We ran DFT (r2SCAN) on Sc3PdGaAl2Ge2 (Amm2) and found that its average partial charge on scandium by Bader partitioning is 1.50 e, its average partial charge on palladium by Bader partitioning is -2.68 e, its average partial charge on gallium by Bader partitioning is -0.28 e, its average partial charge on aluminum by Bader partitioning is 1.37 e and its average partial charge on germanium by Bader partitioning is -2.14 e.
When LiPtGa2 (Fm-3m) is calculated with DFT (r2SCAN), the shear modulus is 33.7 GPa, the Young's modulus of elasticity is 92.5 GPa, the Poisson's ratio ν is 0.37, the theoretical density is 9.98 g/cm^3, the bulk modulus of elasticity is 121 GPa and the universal anisotropic index is 5.7.
When Ag2Mg6La (P4/mmm) is calculated with DFT (r2SCAN), the computed VBM–CBM gap is 0.00 eV.
When nickel digermanide (Fm-3m) is calculated with DFT (r2SCAN), the bulk resistivity at room temperature is 12.0 μΩ·cm.